First-principles data

r²SCAN gives strontium digermanide [R-3m] a plasma energy ħω_p of 1.68 eV, a Fermi velocity vF (rms) of 4.56 ×10⁵ m/s, a λ × ρ0 of 92.7 ×10⁻¹⁶ Ω m², an ωp,min of 1.42 eV, a plasma frequency along the direction where it is highest of 2.11 eV and a resistivity × MFP along the best axis of 71.6 ×10⁻¹⁶ Ω m². r²SCAN gives Ca2PdSn3 [Cm] a plasma energy ħω_p of 3.07 eV, a Fermi velocity vF (rms) of 5.13 ×10⁵ m/s, a λ × ρ0 of 29.1 ×10⁻¹⁶ Ω m², an ωp,min of 2.56 eV, a plasma frequency along the direction where it is highest of 3.64 eV and a resistivity × MFP along the best axis of 20.3 ×10⁻¹⁶ Ω m². r²SCAN gives Ca3Zn8Sn3 [Immm] a plasma energy ħω_p of 4.61 eV, a Fermi velocity vF (rms) of 6.80 ×10⁵ m/s, a λ × ρ0 of 16.8 ×10⁻¹⁶ Ω m², an ωp,min of 3.36 eV, a plasma frequency along the direction where it is highest of 5.46 eV and a resistivity × MFP along the best axis of 12.2 ×10⁻¹⁶ Ω m². r²SCAN predicts that Sc5RuZn4 [P4/mmm] has a plasma energy ħω_p of 4.32 eV, a Fermi velocity vF (rms) of 4.53 ×10⁵ m/s, a λ × ρ0 of 13.0 ×10⁻¹⁶ Ω m², an ωp,min of 4.25 eV, a plasma frequency along the direction where it is highest of 4.35 eV and a resistivity × MFP along the best axis of 12.7 ×10⁻¹⁶ Ω m². r²SCAN predicts that Ta4VMo [P4/mmm] has a plasma energy ħω_p of 5.00 eV, a Fermi velocity vF (rms) of 3.91 ×10⁵ m/s, a λ × ρ0 of 8.44 ×10⁻¹⁶ Ω m², an ωp,min of 3.43 eV, a plasma frequency along the direction where it is highest of 5.62 eV and a resistivity × MFP along the best axis of 6.74 ×10⁻¹⁶ Ω m². r²SCAN gives YSc2Pd9 [P4/mmm] a plasma energy ħω_p of 4.33 eV, a Fermi velocity vF (rms) of 4.56 ×10⁵ m/s, a λ × ρ0 of 14.4 ×10⁻¹⁶ Ω m², an ωp,min of 3.98 eV, a plasma frequency along the direction where it is highest of 4.49 eV and a resistivity × MFP along the best axis of 13.9 ×10⁻¹⁶ Ω m². r²SCAN predicts that MnPd6As [P4/mmm] has a plasma energy ħω_p of 3.91 eV, a Fermi velocity vF (rms) of 3.90 ×10⁵ m/s, a λ × ρ0 of 15.0 ×10⁻¹⁶ Ω m², an ωp,min of 3.76 eV, a plasma frequency along the direction where it is highest of 4.19 eV and a resistivity × MFP along the best axis of 13.3 ×10⁻¹⁶ Ω m². r²SCAN gives Nb5S2 [C2/c] a plasma energy ħω_p of 2.89 eV, a Fermi velocity vF (rms) of 2.81 ×10⁵ m/s, a λ × ρ0 of 17.9 ×10⁻¹⁶ Ω m², an ωp,min of 2.06 eV, a plasma frequency along the direction where it is highest of 3.41 eV and a resistivity × MFP along the best axis of 13.1 ×10⁻¹⁶ Ω m². r²SCAN gives SrYIn2 [P4/mmm] a plasma energy ħω_p of 4.56 eV, a Fermi velocity vF (rms) of 6.49 ×10⁵ m/s, a λ × ρ0 of 16.5 ×10⁻¹⁶ Ω m², an ωp,min of 4.55 eV, a plasma frequency along the direction where it is highest of 4.59 eV and a resistivity × MFP along the best axis of 16.1 ×10⁻¹⁶ Ω m². r²SCAN predicts that WIr2 [Cmcm] has a plasma energy ħω_p of 5.73 eV, a Fermi velocity vF (rms) of 5.56 ×10⁵ m/s, a λ × ρ0 of 8.90 ×10⁻¹⁶ Ω m², an ωp,min of 4.14 eV, a plasma frequency along the direction where it is highest of 7.14 eV and a resistivity × MFP along the best axis of 5.93 ×10⁻¹⁶ Ω m². r²SCAN gives Ti6Fe5Rh [Cmmm] a plasma energy ħω_p of 3.77 eV, a Fermi velocity vF (rms) of 4.10 ×10⁵ m/s, a λ × ρ0 of 15.5 ×10⁻¹⁶ Ω m², an ωp,min of 3.68 eV, a plasma frequency along the direction where it is highest of 3.89 eV and a resistivity × MFP along the best axis of 14.5 ×10⁻¹⁶ Ω m². r²SCAN gives Ca3Ni4Sn4 [I-43m] a plasma energy ħω_p of 2.68 eV, a Fermi velocity vF (rms) of 2.84 ×10⁵ m/s, a λ × ρ0 of 26.3 ×10⁻¹⁶ Ω m² and a current spin polarisation P of 82 %. r²SCAN gives MgZn2-type ScFe2 a plasma energy ħω_p of 2.86 eV, a Fermi velocity vF (rms) of 2.49 ×10⁵ m/s, a λ × ρ0 of 18.2 ×10⁻¹⁶ Ω m², an ωp,min of 2.63 eV, a plasma frequency along the direction where it is highest of 2.96 eV and a resistivity × MFP along the best axis of 17.5 ×10⁻¹⁶ Ω m². r²SCAN gives YGeS [P4/nmm] a plasma energy ħω_p of 5.53 eV, a Fermi velocity vF (rms) of 8.97 ×10⁵ m/s, a λ × ρ0 of 17.0 ×10⁻¹⁶ Ω m², an ωp,min of 1.18 eV, a plasma frequency along the direction where it is highest of 6.72 eV and a resistivity × MFP along the best axis of 11.7 ×10⁻¹⁶ Ω m². r²SCAN gives Ti2AlN [R-3m] a plasma energy ħω_p of 3.70 eV, a Fermi velocity vF (rms) of 3.99 ×10⁵ m/s, a λ × ρ0 of 15.7 ×10⁻¹⁶ Ω m², an ωp,min of 3.66 eV, a plasma frequency along the direction where it is highest of 3.78 eV and a resistivity × MFP along the best axis of 14.8 ×10⁻¹⁶ Ω m². r²SCAN gives PdPt3Ga [Cmcm] a plasma energy ħω_p of 3.97 eV, a Fermi velocity vF (rms) of 3.52 ×10⁵ m/s, a λ × ρ0 of 13.1 ×10⁻¹⁶ Ω m², an ωp,min of 3.32 eV, a plasma frequency along the direction where it is highest of 4.41 eV and a resistivity × MFP along the best axis of 11.1 ×10⁻¹⁶ Ω m².